According to r2SCAN with HSE06 band edges, Hf3Zr on amorphous ZrO2 (remark: a learned potential made the glass; doubtful) has a hole barrier of 4.205 eV.

According to r2SCAN with HSE06 band edges, a Zn antisite on the S site (Zn_S) in 6H-ZnS (P6_3mc) (growth environment in which the defect forms most readily, lattice site 2b (1/3, 2/3, 0.96)) (remark: further charges may be stable) has a formation energy with Fermi level at valence band top (charge +2) of -0.56 eV, a formation energy with Fermi level at valence band top (charge +1) of 1.19 eV, a formation energy with Fermi level at valence band top (charge 0) of 3.16 eV, a formation energy with Fermi level at valence band top (charge -1) of 5.96 eV, a formation energy with Fermi level at valence band top (charge -2) of 9.39 eV and a formation energy with Fermi level at valence band top (charge -3) of 13.31 eV.

According to r2SCAN+rVV10, C2H3N5O2 (P2_12_12_1) has an electron mass (along a) of 8.5 m_e, an electron mass (along c) of 9.1 m_e and an electron mass (along b) of 27 m_e.

According to r2SCAN meta-GGA, Au4CdK2S4 (Ibam) has a field gradient Vzz (K) of 0.64 ×10²¹ V/m², a field gradient's asymmetry (K) of 0.50, a quadrupole coupling size (K) of 0.929 MHz, a highest NQR line (K) of 0.484 MHz, a field gradient Vzz (Cd) of 6.22 ×10²¹ V/m² and a field gradient's asymmetry (Cd) of 0.85.

According to r2SCAN meta-GGA, Rh2YGe (P6_3/mmc) has a reflectance (450 nm) of 53 %, a reflectance (550 nm) of 60 %, a reflectance (633 nm) of 63 % and a reflectance (650 nm) of 64 %.

According to HSE06 hybrid DFT, CrIn3F6 (P4/mnc) has a calculated band gap of 2.51 eV.

According to r2SCAN with HSE06 band edges, Si on the P site (Si_P) in BaGe2P2 (P4_2mc) (at the chemical potential limit most favorable to the defect) has a formation energy with Fermi level at valence band top (charge 0) of 1.87 eV and a formation energy with Fermi level at valence band top (charge -1) of 2.43 eV.

At the HSE06 hybrid DFT level, Pt3RuZr2Si4 (P-4m2) (20 GPa) shows a calculated band gap of 0.00 eV.

According to r2SCAN+rVV10, LaBi3O4Br4 (C2/m) has a density of 7.53 g/cm³, an energy above competing phases of -2 meV/atom and a cohesive energy of 4.24 eV/atom.

At the r2SCAN meta-GGA level, Zn2RhMg3Y3 (P-62m) shows a states at the Fermi level per eV per atom of its element (Y 4d) of 2.02, a states at the Fermi level per eV per atom of its element (Rh 4d) of 0.56 and a states at the Fermi level per eV per atom of its element (Zn 3d) of 0.019.

According to r2SCAN meta-GGA, BiO4N (Aem2) has a powder d of 1.92 pm/V, a largest d with pump and harmonic polarised alike of 2.78 pm/V and a Miller ratio of 0.068 pm/V.

At the r2SCAN + spin-orbit coupling level, C12H8FeN10 (C2/m) shows a valence spin splitting of 0.00 meV, a valence spin splitting coefficient α of 0.00 eV Å, a conduction spin splitting of 0.00 meV and a conduction spin splitting coefficient α of 0.00 eV Å.

At the HSE06 hybrid DFT level, Sr on Si's site in amorphous Si3N4 (mean over sites) (remark: this method missed its lab check in oxides; a learned potential made the glass) shows a vertical level above valence band (charge -1 to -2) of 2.83 eV and a vertical level below conduction band (charge -1 to -2) of 1.42 eV.

At the r2SCAN meta-GGA level, Al8MoSc3 (R3m) shows a bulk modulus of 110 GPa.

At the r2SCAN+rVV10 level, YCa6Se8 (Fm-3m) shows a unscreened plasma energy of free electrons of 1.49 eV, a lowest plasmon of 10.20 eV, a sunlight absorbed by an opaque piece of 82 %, a daylight through a 10 nm film of 95 % and a mean interband ε2 from 800 to 2500 nm of 3.7.

At the r2SCAN meta-GGA level, InI (Cmcm) shows a lowest optical phonon at the zone centre (negative if imaginary) of 17.93 cm⁻¹.

According to PET-MAD-S 1.6 (machine-learned potential), AlGa2N2P (P3m1) has an elastic constant C44 of 69.70 GPa, a Poisson's ratio (Hill average) of 0.283, a Vickers hardness (empirical estimate) of 10.99 GPa, a longitudinal speed of sound in a polycrystal of 7.255 km/s, a transverse speed of sound in a polycrystal of 3.989 km/s and an elastic Debye temperature of 554.0 K.

According to r2SCAN meta-GGA, the SnTi2N (10-10) surface (P6_3/mmc) has a surface energy of 1.22 J/m².

At the r2SCAN meta-GGA level, Pt2MnSe6 (P-31m) shows a formation energy of -0.51 eV per atom.

According to r2SCAN+U linear response, Monte Carlo, Ba2Pb2CuFeO6 (Pnc2) (transition: Néel) has a Néel temperature by linear response of 257 K.

According to r2SCAN meta-GGA, MgRu2Si2 (P4/mbm) has a mean interband ε2 from 800 to 2500 nm of 26.

According to r2SCAN meta-GGA, the a-ZrO2–crystalline HfNbN2 interface (remark: a learned potential made the glass; this method failed its lab check) has an effective work function of 3.474 eV.

At the LDA+SOC level, BaAuCdGe2 (I-4m2) shows a density of states within about 0.2 eV of the Fermi level of 0.291 states/eV per atom.

According to r2SCAN+rVV10, HfMn2Se4 (Cmmm) has a calculated least direct gap of 1.18 eV.